DFT results

Compound	Symmetry	Theory	Linear specific heat coefficient γ [mJ/(mol K²)]
tetragonal Re₃Pt₁₂Ni	P4/mmm, tetragonal	PBEsol+DMFT	75.89